When MoSb4O12 in I4/mmm, No. 139 is calculated with r2SCAN+U, the band gap pressure coefficient is 56.6 meV/GPa, the calculated bandgap volume deformation potential αV is -9.60 eV, the calculated derivative of the smallest direct gap with respect to ln V is -9.44 eV, the relative change in magnetic moment per unit volumetric strain, (dM/M)/(dV/V) is 0.27 and the B is 169 GPa.
We ran r2SCAN on Tb2ZrS5 in Pnma, No. 62 (remark: 4f levels left out) and found that its band gap pressure coefficient is -15.9 meV/GPa, its calculated bandgap volume deformation potential αV is 1.43 eV, its calculated derivative of the smallest direct gap with respect to ln V is 1.43 eV and its B is 90.3 GPa.
We ran r2SCAN+rVV10 on BaLaAlTe4 in P2_1/m, No. 11 and found that its band gap pressure coefficient is -118 meV/GPa, its calculated bandgap volume deformation potential αV is 3.72 eV, its calculated derivative of the smallest direct gap with respect to ln V is 3.32 eV and its B is 31.5 GPa.
We ran r2SCAN on Lu3NbO7 in P-1, No. 2 and found that its band gap pressure coefficient is -12.8 meV/GPa, its calculated bandgap volume deformation potential αV is 2.13 eV, its calculated derivative of the smallest direct gap with respect to ln V is 2.01 eV and its B is 166 GPa.